Computed values

Calculations on MgHgZn₆S₄Se₄ (Fmm2) with PBEsol yield a bulk modulus K of 66 GPa.
Calculations on Hf₁₂W₃Ir₄₉ (Fm3̄m) with r²SCAN yield a bulk modulus K of 315 GPa.
With r²SCAN, we obtain for TaVSb₄ (Cm) a bulk modulus K of 91 GPa.
Calculations on Tl₂HgCdO₄ (P4/mmm) with r²SCAN yield a bulk modulus K of 117 GPa.
With r²SCAN, we obtain for LaFe4Al8 (P1) a bulk modulus K of 106 GPa.
Calculations on ScSbSe₂S (Pm) with PET-OMat-S+D3(BJ) (machine-learned potential) yield a bulk modulus K of 36 GPa.
With SevenNet-0+D3(BJ) (machine-learned potential), we obtain for AgGaSeS (Pmm2) (3:3 superlattice) a bulk modulus K of 60 GPa.
With MACE-MPA-0 (machine-learned potential), we obtain for RuNiP (P6̄2m) a bulk modulus K of 234 GPa.